Crystal & Symmetry & Case & Method & Remark & Result \\
\hline
HfTiCu & #123 & - & r2SCAN & - & interband ε_2 at 0.5 eV 62; interband ε_2 at 0.75 eV 45; interband ε_2 at 1 eV 38; interband ε_2 at 1.25 eV 34; interband ε_2 at 1.5 eV 26; interband ε_2 at 2 eV 29 \\
TiRu₃Al₂ & #123 & - & r2SCAN & - & zz component of the Ti electric-field-gradient tensor in its principal axis system -0.23 ×10²¹ V/m²; η_Q(Ti) 0.00; unsigned quadrupole coupling constant (QCC) of Ti 1.37 MHz; highest nuclear quadrupole resonance frequency of titanium 0.293 MHz; zz component of the Al electric-field-gradient tensor in its principal axis system -0.33 ×10²¹ V/m²; η_Q(Al) 0.00 \\
SrGeSe₂ & #31 & - & r²SCAN+rVV10 shifted to the HSE06 gap & - & static refractive index n(0) 3.04; electronic dielectric constant 9.26; refractive index at 589 nm 3.39; long-wavelength refractive-index anisotropy 0.281; birefringence at 589 nm 0.763; photon energy hν at the 1 per micron onset of direct absorption 1.62 eV \\
Y5Ru2O12 & C2/m & (100) surface, ending in Y over Y and 2 O, from the bulk band edges & r2SCAN & - & E_vac − E_CBM 2.29 eV \\
YPt₃P & #107 & - & rev-vdW-DF2 & - & cell volume per atom 17.4 Å³/atom \\
Fr₂MnTe₂ & #72 & - & r²SCAN+rVV10 & - & Mn 3d orbital occupancy per atom 5.4; Mn 3d-band center vs. VBM (occupied states) -2.59 eV; Te 5s orbital occupancy per atom 1.8; Te 5s-band center vs. VBM (occupied states) -10.03 eV; Te 5p orbital occupancy per atom 5.2; Te 5p-band center vs. VBM (occupied states) -1.32 eV \\
Ca₂VO₃ & #12 & temperature: 300, mass of: V, mass: 10.0 & Boltzmann equation in r²SCAN+U, with V's mass set to 10 & without scattering by spins & average lattice thermal conductivity at 300 K (BTE, r2SCAN+U) with the atomic mass of one element changed 20.93 W/(m K); lattice thermal conductivity along the most conductive direction at 300 K from the Boltzmann transport equation (r2SCAN+U, atomic mass of one element changed) 22.38 W/(m K); smallest principal value of the lattice thermal conductivity tensor at 300 K from the Boltzmann transport equation with r²SCAN+U and a modified mass for one element 19.42 W/(m K); r²SCAN+U Boltzmann-transport phonon thermal conductivity anisotropy factor (maximum/minimum) at 300 K with one element's atomic mass altered 1.15; isotopically pure κ_lat at 300 K (orientational average, phonon BTE, r²SCAN+U, mass substitution on one element) 21.41 W/(m K); r²SCAN+U phonon BTE thermal conductivity in the a direction at 300 K with a modified mass for one atomic species 21.93 W/(m K) \\
Na2TbYSe4 & P2/m & - & r²SCAN+rVV10 & - & CBM effective mass 0.51 m_0 \\